First-principles data

Calculations on n-type carriers in δ-yttrium sulfide with r2SCAN with spin–orbit coupling yield a Seebeck coefficient (1e+18 cm⁻³ doping, 600 K) of -561 μV K⁻¹, a Seebeck coefficient (1e+19 cm⁻³ doping, 600 K) of -364 μV K⁻¹, a Seebeck coefficient (1e+20 cm⁻³ doping, 600 K) of -181 μV K⁻¹ and a Seebeck coefficient (1e+21 cm⁻³ doping, 600 K) of -52 μV K⁻¹.